Calculated properties

| formula | space group | case | measured | method | remark | result |
|---|---|---|---|---|---|---|
| zinc-blende cadmium(II) sulfide | F-43m | under biaxial strain of -3.6% in the (001) plane | unstrained CdS (wurtzite, zincblende): hole mass = 0.8 m_e (300 K) | PBE | - | directionally averaged hole effective mass (harmonic mean) 0.281 m_0; energy difference ΔE with respect to the unstrained lattice 10.96 meV atom⁻¹; mean in-plane stress (negative in compression) -1.863 GPa |
| cubic rubidium selenide | - | P = 2 GPa | - | r2SCAN | doubtful | directionally averaged hole effective mass (harmonic mean) 2.306 m_0 |
| KTaO3 | Pm-3m | -2.4% biaxial strain in the (001) plane | - | SCAN | doubtful | directionally averaged hole effective mass (harmonic mean) 1.438 m_0 |